First-principles data

formula	space group	method	ρ(300 K) for 8 nm × 8 nm wire [μΩ-cm]
Ca₂YO₃	Immm, No. 71	PBEsol	34.3
V3W5	P4/mmm	PBEsol	14.8